DFT results

MgRh2Bi (P4/mmm)
functional: DFT-r2SCAN
unit cell volume (Z = 1): 67.24 Å³

ZnBe$_2$S$_3$ (zinc beryllium sulfide) (Cc)
functional: DFT-HSE06
volume of the conventional unit cell (24 atoms): 383.0 Å³

GeSi3O8 (P2/m)
functional: DFT-PBEsol
volume of the unit cell: 98.80 Å³
number of formula units Z: 1

cubic aluminum antimonide
functional: PW91
unit cell volume: 244.3 Å³
number of formula units Z: 4

demicheleite-(Cl) (BiSCl) (Pnma)
functional: DFT-PBEsol
unit-cell volume (12 atoms): 306.4 Å³
volume per atom: 25.53 Å³

W$_2$V$_2$Ge$_3$Si$_5$ (P4mm)
functional: r²SCAN+rVV10
cell volume V: 162.7 Å³
number of atoms in the cell: 12

HfSnO$_4$ (hafnium tin oxide) (Cmmm)
functional: optB88-vdW
conventional cell volume (12 atoms): 151.7 Å³

CaSc8SiS10 (P-1)
functional: DFT-r2SCAN
conventional cell volume: 408.2 Å³
number of formula units Z: 1

NaAlSe$_2$ (sodium aluminum selenide) (C2/c)
functional: DFT-HSE06
unit cell volume: 406.1 Å³
number of formula units Z: 4

Ca$_4$SnPbO$_8$ (calcium tin lead oxide) (P2/m)
functional: DFT-r2SCAN
unit cell volume: 189.2 Å³
number of atoms in the cell: 14

intermetallic VFe$_2$PdPt$_5$ (Fmm2)
functional: DFT-PBEsol
remark: doubtful
conventional cell volume (36 atoms): 501.2 Å³
volume per atom: 13.92 Å³

Cs$_2$AgCuBrCl$_5$ (Fmm2)
functional: SevenNet-l3i5 (machine-learned potential)
unit-cell volume: 1213 Å³
number of atoms in the cell: 40